Zn4Si2O7(OH)2·H2O [Imm2] was studied in DFT-r2SCAN, where its cell volume V (Z = 2) equals 459.6 Å³.